Q: What does DFT-r2SCAN give for a neutral N interstitial in MgTa2Pd9 (P4/mmm) (24-atom cell)?
A: The maximum atomic displacement in the host lattice is 0.131 Å.

Task: estimate the DFT-r2SCAN result for a neutral native In interstitial in In5NP4 (Cm) (calculated in a cell of 30 atoms).
Answer: maximum atomic displacement in the host lattice 2.080 Å

Task: estimate the DFT-r2SCAN result for a neutral vacancy on the Sc sublattice (12-fold site) in Sc8Se (scandium selenide) (P-62m) (calculated in a cell of 27 atoms).
Answer: maximum atomic displacement in the host lattice 0.126 Å

Task: estimate the DFT-r2SCAN result for a neutral native N interstitial in Hf2ZrCr2N5 (hafnium zirconium chromium nitride) (R-3m) (calculated in a cell of 40 atoms).
Answer: maximum atomic displacement in the host lattice 0.649 Å

Task: estimate the DFT-HSE06 result for a neutral native Cd interstitial in Cd2Zn4S5Se (Cm) (calculated in a cell of 36 atoms).
Answer: maximum atomic displacement in the host lattice 0.196 Å

Task: estimate the DFT-r2SCAN result for a neutral native Zn interstitial in Rb2CaZn2Se4 (rubidium calcium zinc selenide) (C2/m) (calculated in a cell of 36 atoms).
Answer: maximum atomic displacement in the host lattice 0.261 Å

Q: What does DFT-r2SCAN give for a neutral vacancy on the P sublattice (site 6 of 6) in Ga2B5P6Sb (R3m) (calculated in a cell of 42 atoms)?
A: The maximum atomic displacement in the host lattice is 0.376 Å.

Task: estimate the DFT-r2SCAN result for a neutral O vacancy in NaRa2O6At (Fm-3m) (30-atom cell).
Answer: maximum atomic displacement in the host lattice 0.143 Å